Within r²SCAN, Y6CrGe2S14 (space group P1) is found to have a 4d orbital population per Y atom (occupied states) of 1.7, a 3d orbital population per Cr atom (occupied states) of 4.8, a chromium 3d band centre (filled states only, valence band top at zero) of -2.43 eV, a 4s orbital population per Ge atom (occupied states) of 1.2, a germanium 4s band centre (filled states only, valence band top at zero) of -11.83 eV and a 4p orbital population per Ge atom (occupied states) of 2.2.

Within r2SCAN+U, Ba2Fe2O5 (space group P4/mmm) is found to have a 5p orbital population per Ba atom (occupied states) of 5.9, a barium 5p band centre (filled states only, valence band top at zero) of -10.83 eV, a 3d orbital population per Fe atom (occupied states) of 5.8, an iron 3d band centre (filled states only, valence band top at zero) of -5.49 eV, a 2p orbital population per O atom (occupied states) of 5.3 and an oxygen 2p band centre (filled states only, valence band top at zero) of -2.22 eV.

Cu6InAl (space group Pmm2) was studied in r²SCAN, where its 3d orbital population per Cu atom (occupied states) equals 9.8, its EF-referenced center of mass of the occupied Cu 3d partial DOS equals -3.36 eV, its 5s orbital population per In atom (occupied states) equals 1.3, its EF-referenced center of mass of the occupied In 5s partial DOS equals -6.64 eV, its 5p orbital population per In atom (occupied states) equals 2.8 and its EF-referenced center of mass of the occupied In 5p partial DOS equals -3.86 eV.

TiCuB (space group Cmcm) was studied in r²SCAN, where its 3d orbital population per Ti atom (occupied states) equals 2.9, its EF-referenced center of mass of the occupied Ti 3d partial DOS equals -2.34 eV, its 3d orbital population per Cu atom (occupied states) equals 9.7, its EF-referenced center of mass of the occupied Cu 3d partial DOS equals -3.39 eV, its 2p orbital population per B atom (occupied states) equals 2.7 and its EF-referenced center of mass of the occupied B 2p partial DOS equals -4.05 eV.

Within r²SCAN, Ca2Pt2InGa3 (space group Cm) is found to have a 5d orbital population per Pt atom (occupied states) of 9.1, an EF-referenced center of mass of the occupied Pt 5d partial DOS of -3.59 eV, a 5s orbital population per In atom (occupied states) of 1.2, an EF-referenced center of mass of the occupied In 5s partial DOS of -5.76 eV, a 5p orbital population per In atom (occupied states) of 2.3 and an EF-referenced center of mass of the occupied In 5p partial DOS of -3.01 eV.

Within r²SCAN, Ni3Co2Se8 (space group C2/m) is found to have a 3d orbital population per Ni atom (occupied states) of 8.6, an EF-referenced center of mass of the occupied Ni 3d partial DOS of -2.52 eV, a 3d orbital population per Co atom (occupied states) of 7.8, an EF-referenced center of mass of the occupied Co 3d partial DOS of -1.88 eV, a 4p orbital population per Se atom (occupied states) of 4.4 and an EF-referenced center of mass of the occupied Se 4p partial DOS of -3.81 eV.

Within r²SCAN, RbPtOsO6 (space group Imma) is found to have a 2p orbital population per O atom (occupied states) of 4.8 and an EF-referenced center of mass of the occupied O 2p partial DOS of -3.94 eV.

Ca2LaGeN (space group P4/mmm) was studied in r²SCAN, where its 4p orbital population per Ge atom (occupied states) equals 3.8, its EF-referenced center of mass of the occupied Ge 4p partial DOS equals -1.38 eV, its 2p orbital population per N atom (occupied states) equals 4.5 and its EF-referenced center of mass of the occupied N 2p partial DOS equals -2.64 eV.

Within r2SCAN+rVV10, C10H8Cl2N2OSV (space group P-1) is found to have a 3p orbital population per Cl atom (occupied states) of 5.6 and a chlorine 3p band centre (filled states only, valence band top at zero) of -2.54 eV.

MgFeGe (space group P4/nmm) was studied in r²SCAN, where its 3d orbital population per Fe atom (occupied states) equals 6.8, its EF-referenced center of mass of the occupied Fe 3d partial DOS equals -2.72 eV, its 4s orbital population per Ge atom (occupied states) equals 1.6, its EF-referenced center of mass of the occupied Ge 4s partial DOS equals -9.04 eV, its 4p orbital population per Ge atom (occupied states) equals 3.9 and its EF-referenced center of mass of the occupied Ge 4p partial DOS equals -3.14 eV.

Zr5Fe2Bi (space group I4/mcm) was studied in r²SCAN, where its 4d orbital population per Zr atom (occupied states) equals 3.1, its EF-referenced center of mass of the occupied Zr 4d partial DOS equals -1.71 eV, its 3d orbital population per Fe atom (occupied states) equals 6.7, its EF-referenced center of mass of the occupied Fe 3d partial DOS equals -2.36 eV, its 6s orbital population per Bi atom (occupied states) equals 1.6 and its EF-referenced center of mass of the occupied Bi 6s partial DOS equals -11.77 eV.

Within r2SCAN+rVV10, C14H15N3O (space group P21) is found to have a 2p orbital population per C atom (occupied states) of 2.8, a carbon 2p band centre (filled states only, valence band top at zero) of -4.65 eV, a 1s orbital population per H atom (occupied states) of 0.7, a hydrogen 1s band centre (filled states only, valence band top at zero) of -5.68 eV, a 2p orbital population per O atom (occupied states) of 4.7 and an oxygen 2p band centre (filled states only, valence band top at zero) of -2.85 eV.

Within r²SCAN, Mg8NiAu2 (space group C2/m) is found to have a 3d orbital population per Ni atom (occupied states) of 9.2, an EF-referenced center of mass of the occupied Ni 3d partial DOS of -1.49 eV, a 5d orbital population per Au atom (occupied states) of 9.8 and an EF-referenced center of mass of the occupied Au 5d partial DOS of -5.25 eV.

Ti6NbIr5 (space group Cmmm) was studied in r²SCAN, where its 3d orbital population per Ti atom (occupied states) equals 2.8, its EF-referenced center of mass of the occupied Ti 3d partial DOS equals -2.85 eV, its 4d orbital population per Nb atom (occupied states) equals 4.7, its EF-referenced center of mass of the occupied Nb 4d partial DOS equals -1.97 eV, its 5d orbital population per Ir atom (occupied states) equals 8.0 and its EF-referenced center of mass of the occupied Ir 5d partial DOS equals -3.89 eV.

Within r²SCAN, In9Ga2Sn (space group P4/mmm) is found to have a 5s orbital population per In atom (occupied states) of 1.3, an EF-referenced center of mass of the occupied In 5s partial DOS of -4.56 eV, a 5p orbital population per In atom (occupied states) of 1.7, an EF-referenced center of mass of the occupied In 5p partial DOS of -3.86 eV, a 4s orbital population per Ga atom (occupied states) of 1.4 and an EF-referenced center of mass of the occupied Ga 4s partial DOS of -4.92 eV.

Ca2Co3O8 (space group P6_3mc) was studied in r2SCAN+U, where its 3d orbital population per Co atom (occupied states) equals 6.9, its cobalt 3d band centre (filled states only, valence band top at zero) equals -3.32 eV, its 2p orbital population per O atom (occupied states) equals 5.0 and its oxygen 2p band centre (filled states only, valence band top at zero) equals -2.75 eV.